Computed values

Dy2Cu3Ga [Cm], (31-2) surface | DFT-r2SCAN | surface energy: 1.3 J m-2
BaLaCu2O6 [Fm-3m], (311) surface | DFT-r2SCAN | surface energy: 1.1 J m-2
MgPt2Al [I4/mmm], (100) surface, 8.2 Å film | vdW-DF-cx (remark: doubtful: it includes the strain energy of another functional's geometry) | surface energy: 1.8 J m-2
YPd [Cmcm], (101) surface | DFT-r2SCAN | surface energy: 1.2 J m-2